compound & symmetry & method & r2SCAN gap with the coupling [eV] \\
\hline
RbCuSe$_2$O$_8$ & C2/m & r2SCAN+SOC & 0.87 \\